DFT results

formula & symmetry & system & functional & result \\
\hline
CsTa28Nb16Bi8 & P4/mmm & - & r2SCAN meta-GGA & magnetic moment per atom 0.00 μB/atom \\
chalcopyrite zinc silicon arsenide(110) & I$\bar{4}$2d & against: water & HSE06, as a correction to r2SCAN+rVV10 & surface IP (HSE06) 5.39 eV; E$_{vac}$ − E$_C$ (HSE06) 3.64 eV \\
BaAu$_2$GeTe$_2$S$_2$ & C2 & - & r2SCAN+rVV10 & m*$_{DOS}$ (electrons) 0.87 m_0; effective conduction band density of states (300 K) 2e+19 per cm³; gap to the next-higher conduction band 1.54 eV; hole mass 0.90 m_0; valence band DOS mass 1.5 m_0; effective valence band density of states (300 K) 4.7e+19 per cm³ \\
Y6Ir5Zn & Immm & - & r2SCAN meta-GGA & colour parameter L* 74; CIELAB a* 9; CIELAB b* 13; colour coordinate C* (CIELAB) 16 \\